Simulation summary

| crystal | functional | remark | calculated band gap energy by the Tauc method [eV] | refractive index at 633 nm |
|---|---|---|---|---|
| non-crystalline Si19.3Al8.9B5Ti2.5O64.3 | r²SCAN with HSE06's shift | a learned potential made the glass | 4.626 | 1.547 |
| non-crystalline Hf23.3Si10O66.7 | r²SCAN with HSE06's shift | a learned potential made the glass | 5.673 | 1.915 |
| non-crystalline Si24.1B14.8O42.8N18.3 | r²SCAN with HSE06's shift | a learned potential made the glass | 5.69 | 1.616 |
| amorphous Zr70La16Si14 oxide | r²SCAN with HSE06's shift | a learned potential made the glass | 5.268 | 2.083 |